First-principles data

Task: estimate the HSE06 + SOC result for holes in Rb2Mg(H2P2O7)2·2H2O in P-1 (remark: The holes are so heavy that they may hop rather than move in bands, which the calculation assumes).
Answer: maximum power factor divided by relaxation time at room temperature 2.1 ×10¹⁰ W/(m K² s), maximum power factor divided by relaxation time at 600 K 1.9 ×10¹⁰ W/(m K² s) and maximum power factor divided by relaxation time at 900 K 1.9 ×10¹⁰ W/(m K² s)

Task: estimate the r2SCAN+rVV10 result for Cl4 In1 K2 Tl1 in P2/m, no. 10.
Answer: mean atomic volume 31.2 A^3/atom

Q: What does LDA give for the (100) surface of Au6 Hf1 Mg5 in C2/m, no. 12 (slab thickness = 20.9 Å)?
A: The electron work function is 4.36 eV.

Task: estimate the r2SCAN+rVV10 result for S-Ge-Sb-As glass (16 at.% Ge, 10 at.% Sb and 6 at.% As, balance S) (remark: a learned potential made the glass).
Answer: harmonic heat capacity at 100 K 0.267 J g⁻¹ K⁻¹, harmonic heat capacity at 150 K 0.346 J g⁻¹ K⁻¹, harmonic heat capacity at 200 K 0.395 J g⁻¹ K⁻¹, harmonic heat capacity at 250 K 0.425 J g⁻¹ K⁻¹, harmonic heat capacity at room temperature 0.445 J g⁻¹ K⁻¹ and harmonic heat capacity at 400 K 0.466 J g⁻¹ K⁻¹

Task: estimate the r2SCAN result for Bi1 Ca2 N1 Sn1 in P4/mmm, no. 123.
Answer: C11 104 GPa, C12 39.1 GPa, C13 40.2 GPa, C33 109 GPa, C44 31.2 GPa and C66 41.6 GPa

Q: What does HSE06 give for Se3 Sn1 in P21/m, no. 11?
A: The theoretical E_g is 0.00 eV.

Q: What does r2SCAN give for Al1 Ga1 La1 Y1 in Amm2, no. 38?
A: The CIE 1976 lightness is 75, the CIE a* is 0.00, the b* is -2 and the chroma C* is 2.

Task: estimate the PBEsol result for Fe1 Ni5 in Cmmm, no. 65.
Answer: electron-phonon resistivity at 300 K 2.0 μΩ cm

Task: estimate the r2SCAN+rVV10 result for Ba2 In1 Lu1 Se5 in Cmc21, no. 36 (temp. 600 K).
Answer: phonon thermal conductivity 0.91 W/m-K, κ_L (isotopically pure) 0.92 W/m-K, lattice thermal conductivity at a grain size of 100 nm 0.78 W/m-K, lattice thermal diffusivity α_L 0.65 mm²/s, constant-volume volumetric heat capacity ρc_v 1.40 MJ/(m³ K) and heat-capacity-weighted mean anharmonic linewidth relative to frequency (%) 3.4

Q: What does r2SCAN+rVV10 give for a 2D sheet of Pt1 S3 Se7 Sn4 in Cm, no. 8 (1L nanosheet)?
A: The cleavage energy is 0.29 J/m2.

Task: estimate the r2SCAN result for Na1 O12 V3 Zr2 in R-3c, no. 167.
Answer: ΔE_f -2.94 eV per atom

Q: What does r2SCAN give for Sc2 Te1 Y1 in Cmcm, no. 63?
A: The average spin moment per Y atom including induced moments is 0.24 μB and the average spin moment per Sc atom including induced moments is 0.33 μB.

Q: What does r2SCAN+rVV10 give for cubic TiN (100)/cubic ZnS (110)?
A: The shortest nearest-neighbor distance across the interface is 2.64 angstrom and the interfacial dipole is -1.19 eV.

Q: What does PBEsol give for a Cl-for-S substitution (3-fold site) in marrite (AgPbAsS3) (1 of 12 replaced)?
A: The substitution energy E_sub is -0.10 eV.

Q: What does r2SCAN+U give for Al1 O3 V1 in P21/m, no. 11?
A: The C46 is 31.8 GPa.

Task: estimate the r2SCAN+rVV10 result for WSi2N4/Mo0.5W0.5Te2 bilayer.
Answer: interlayer adhesion energy 18.56 meV/Å², interlayer separation 3.60 angstrom and interfacial dipole -0.162 eV

Q: What does r2SCAN+U give for Mg1 Nb4 O12 V1 in P1, no. 1?
A: The K_0 is 109 GPa.

Q: What does r2SCAN+rVV10 give for C6H6N4O2 in P-1, no. 2?
A: The ΔE_hull is 176 meV/atom, the atomization energy per atom is 5.01 eV per atom and the mass per unit volume is 1.73 g/cc.

Task: estimate the r2SCAN+rVV10 result for AuTaSe in P21/m (no spin).
Answer: ΔE_f -0.47 eV per atom

Q: What does HSE06 give for a Ti-for-C substitution in C1 N4 Si2 in Aea2, no. 41 (remark: further charges may be stable)?
A: The transition level (−3/−4) above E_v is 5.64 eV and the transition level (−3/−4) below E_c is 0.15 eV.

Q: What does LDA give for Ag2 Al9 Cu4 in P-1, no. 2 (remark: doubtful: it includes the strain energy of another functional's geometry)?
A: The relative energy E_rel (reference: C2 ordering) is -0.138 meV/atom.

Q: What does r2SCAN+rVV10 give for In1 S2 Ta1 in P63/mmc, no. 194?
A: The CIE 1976 lightness is 65, the CIE a* is 0.00, the b* is -7 and the chroma C* is 7.

Q: What does r2SCAN with HSE06 band edges give for a Si-for-As substitution in As1 Au1 O4 in C2/c, no. 15 (at the chemical potentials of the host's decomposition phases)?
A: The defect formation enthalpy with the Fermi energy at midgap is 2.00 eV.

Q: What does r2SCAN+rVV10 give for Ge1 Mn1 Se4 in C2/m, no. 12 (ferromagnetically ordered)?
A: The ΔE_f is -0.44 eV per atom.